Computed values

formula	symmetry	system	method	remark	result
tetragonal MgHf4N5	#87	-	r2SCAN	-	Fermi-level density of states 0.19 per eV per atom
tetragonal SrAuIn6	#123	-	r2SCAN	-	unscreened free-carrier plasma energy ħω_p 5.14 eV; lowest bare plasma energy over all polarisations 4.02 eV; lowest volume plasmon energy E_p 11.00 eV; −Re(ε)/Im(ε) at a wavelength of 633 nm 0.30; total solar absorptance of an opaque surface 33 %; VLT (10 nm film) 17 %
melt-quenched amorphous Ge10Sb55Se9Te26	-	-	r2SCAN+rVV10	a learned potential made the glass	dens. 5.845 g cm⁻³; E-modulus 26.485 GPa; average coordination number 2.880; average bond length 2.816 Å; formation energy E_f 0.044 eV per atom
Si(001) with a NiSi2 overlayer, with O segregation	-	-	r2SCAN with HSE06 band edges	this method failed its lab check	Φ_Bn 0.30 eV; Φ_Bp 0.82 eV
monoclinic VO2F (vanadium dioxide fluoride)	#9	calculated at 300 K	r2SCAN	-	a-axis phonon thermal conductivity κ_ph 4.0 W/m-K; b-direction phonon thermal conductivity k_ph 4.2 W/m-K; lattice thermal conductivity κ_l in the c direction 6.8 W/m-K
trigonal Al3N2P	#156	+4.5% [0001]/[11-20] shear strain	LDA	-	electronic DOS in a window of about ±0.4 eV centered on the Fermi energy 0.057 states/eV per atom
Ca3MgMnO6	R-3c	-	r2SCAN+U and HSE06	-	static dielectric constant ε_0 13.7
CaBe2Ge2-type NdNi2As2	-	-	r2SCAN	-	ħω_p 3.9 eV; root mean square electron velocity on the Fermi surface 0.55 ×10⁶ m/s; electron–phonon coupling-weighted log-average phonon energy ħω_log 10 meV; Allen–Dynes root-mean-square phonon frequency ω_2 14 meV; λ⟨(ħω)²⟩ 91 meV²; median phonon energy weighted by α²F(ω)/ω 9.0 meV
tetragonal La2Pd3TiGe4	#115	-	PBEsol	-	electronic DOS in a window of about ±0.4 eV centered on the Fermi energy 0.505 states/eV per atom
Ca2In	P-62m	-	HSE12	-	incompressibility 29 GPa
rhombohedral Ba6Ru2ON6	#148	-	r2SCAN	-	magnitude of C_Q(Ru) 54.7 MHz; highest nuclear quadrupole resonance frequency of ruthenium 16.4 MHz; EFG V_zz (O) 0.07 ×10²¹ V/m²; EFG asymmetry parameter η at the O site 0.00; magnitude of C_Q(O) 0.041 MHz; highest nuclear quadrupole resonance frequency of oxygen 0.012 MHz
tetragonal TaSiSb	#129	-	r2SCAN+SOC	-	ΔE_f -0.31 eV per atom
orthorhombic Y3Ru2Sn7	#65	-	r2SCAN	-	interband contribution to ε_2 at 3 eV 16; interband contribution to ε_2 at 5 eV 9.9
tetragonal Pb6(BAs4O16)(AsO4)	#81	-	r2SCAN + spin-orbit coupling	-	spin-splitting energy ΔE (VB) 4 meV; conduction-electron spin splitting 6 meV
orthorhombic BiTaO4(010) on an orthorhombic BiNbO4(010) substrate	-	-	r2SCAN+rVV10	-	W_sep 1.84 J/m^2; minimum distance across the interface d_min 2.14 Å; interfacial dipole 0.10 eV
monoclinic Cu2CoSiO5	#12	temperature: 300	HSE06	without scattering by spins	lattice contribution to the thermal conductivity at 300 K, maximum over all directions (Boltzmann transport, HSE06) 4.29 W/m-K; mean lattice contribution to the thermal conductivity at 300 K with all elements monoisotopic (Boltzmann equation, HSE06) 2.92 W/m-K; phonon thermal conductivity along a at 300 K from the BTE with HSE06 force constants 2.86 W/m-K; lattice thermal conductivity along the b axis at 300 K from the Boltzmann transport equation with HSE06 2.77 W/m-K; BTE-predicted c-direction phonon thermal conductivity κ_ph at 300 K in HSE06 4.13 W/m-K
CoNi3	Pmma	-	r2SCAN	-	ΔE_f 0.02 eV per atom
rhombohedral YbMo6S8	#148	-	r2SCAN	the magnetic order is undecided	net spin moment 0.04 μB per atom
melt-quenched amorphous Si0.3333O0.6667	-	N interstitial defect, site average	HSE06	this method missed its lab check; a learned potential made the glass; HSE06 spreads holes too much in silica	vertical CTL (-1 → 0) vs. VBM 2.48 eV; vertical charge transition level below the CBM, charge -1 to 0 5.01 eV; vertical CTL (-2 → -1) vs. VBM 3.18 eV; vertical charge transition level below the CBM, charge -2 to -1 4.32 eV
monoclinic Ti2NiPtSn2	#6	-	HSE06	-	calculated energy gap 0.62 eV
Al0.4375Ga0.5625As/GaAs on GaAs(001)	-	-	HSE06 + spin-orbit coupling	-	electron barrier from Al0.4375Ga0.5625As into GaAs -0.359 eV; hole barrier from Al0.4375Ga0.5625As into GaAs -0.252 eV; calculated bandgap of Al0.4375Ga0.5625As 1.916 eV; calculated bandgap of GaAs 1.304 eV
monoclinic Na3HgF7	#8	-	r2SCAN	-	mean atomic volume 14.0 A^3/atom
rhombohedral YbZr4S8	#166	-	r2SCAN	-	optical dielectric constant (real part, 633 nm) 5.1; imaginary permittivity ε″ at 633 nm 0.80
monoclinic La3Zn3Al	#12	-	r2SCAN	-	ω_p 1.94 eV; RMS Fermi velocity 2.31 ×10⁵ m/s; bulk resistivity × electron mean free path 33.1 ×10⁻¹⁶ Ω m²; ħω_p,min 1.80 eV; maximum plasma frequency 2.04 eV; ρλ product along the best axis 30.0 ×10⁻¹⁶ Ω m²